Li5GeAs3 in C2/c, monoclinic; r²SCAN+rVV10; net magnetisation per formula unit 0.00 μB
Zr7RuMo8O32 in I-42m, tetragonal; r²SCAN+U; net magnetisation per formula unit 16.00 μB